[DFT-r2SCAN] tetragonal MgCrAu14 in P4/mmm: magnetic moment on the chromium atom = 3.84 Bohr magnetons
[DFT-r2SCAN] rhombohedral Na3LiU3S8 in R-3m: magnetic moment on the uranium atom = 1.91 Bohr magnetons
[DFT-r2SCAN] rhombohedral U4PS3 in R-3m: magnetic moment on the phosphorus atom = -0.09 Bohr magnetons, magnetic moment on the sulfur atom = -0.04 Bohr magnetons
[DFT-r2SCAN] tetragonal RhPt2Cu in I4/mmm: magnetic moment on the rhodium atom = 0.25 Bohr magnetons, magnetic moment on the platinum atom = 0.08 Bohr magnetons
[DFT-r2SCAN] rhombohedral Fr3YbF6 in R-3m: magnetic moment on the ytterbium atom = 0.96 Bohr magnetons
[DFT-r2SCAN] cubic PdV4Se8 in F-43m: magnetic moment on the palladium atom = 0.14 Bohr magnetons, magnetic moment on the vanadium atom = 1.58 Bohr magnetons
[DFT-r2SCAN] tetragonal CeBeGeH in P4/nmm: magnetic moment on the cerium atom = 0.88 Bohr magnetons
[r²SCAN+rVV10] monoclinic CeYC2Br2 in Cm: magnetic moment on the cerium atom = 0.80 Bohr magnetons